DFT results

At the r2SCAN+U level, monoclinic RuNiF5 [C2/c] shows an energy above hull (E_hull) of 172 meV per atom and a density of 4.41 g/cc. At the DFT-r2SCAN level, trigonal Mo2PmRbO8 [P-3m1] (remark: 4f levels left out) shows an energy above hull (E_hull) of 47 meV per atom and a density of 3.69 g/cc. According to DFT-r2SCAN, orthorhombic AuNa2CsO2 [Pnnm] has an energy above hull (E_hull) of 0.0 meV per atom, a crystal binding energy relative to isolated atoms of 3.17 eV per atom, a density of 5.67 g/cc and an E_form (SOC) of -1.181 eV per atom. According to DFT-r2SCAN, monoclinic CmSbO4 [P21/c] has an energy above hull (E_hull) of 0.0 meV per atom, a crystal binding energy relative to isolated atoms of 5.43 eV per atom, a density of 9.07 g/cc, a net magnetisation of 0.00 μB per formula unit and an E_form (SOC) of -2.460 eV per atom. According to DFT-r2SCAN, trigonal AlYbLiCl6 [P-31c] has an energy above hull (E_hull) of 58 meV per atom, a crystal binding energy relative to isolated atoms of 3.77 eV per atom, a density of 3.46 g/cc and an E_form (SOC) of -2.091 eV per atom. According to r2SCAN+rVV10, CdZnTeSe [R3m] has an energy above hull (E_hull) of 105 meV per atom, a crystal binding energy relative to isolated atoms of 2.62 eV per atom, a density of 5.65 g/cc and an E_form (SOC) of -0.563 eV per atom. According to r2SCAN+rVV10, monoclinic C13H19NO [Cc] has an energy above hull (E_hull) of 133 meV per atom, a crystal binding energy relative to isolated atoms of 4.62 eV per atom and a density of 1.24 g/cc. At the r2SCAN+rVV10 level, rhombohedral TmDy3S6 [R-3] (remark: 4f levels left out) shows an energy above hull (E_hull) of 43 meV per atom and a density of 5.64 g/cc. At the DFT-r2SCAN level, Sr3Ag2Fe2O5Se2 [I4/mmm] shows an energy above hull (E_hull) of 0.0 meV per atom, a crystal binding energy relative to isolated atoms of 4.75 eV per atom and a density of 6.10 g/cc. According to r2SCAN+rVV10, KTlBr2 [P4/mmm] has an energy above hull (E_hull) of 14 meV per atom, a crystal binding energy relative to isolated atoms of 3.01 eV per atom, a density of 4.72 g/cc and an E_form (SOC) of -1.410 eV per atom. At the DFT-r2SCAN level, half-Heusler RuTaSb shows an energy above hull (E_hull) of 0.0 meV per atom, a crystal binding energy relative to isolated atoms of 6.06 eV per atom, a density of 11.51 g/cc and an E_form (SOC) of -0.461 eV per atom. According to r2SCAN+U, tetragonal NpMnCs2O6 [I4/mmm] has an energy above hull (E_hull) of 169 meV per atom and a density of 6.21 g/cc.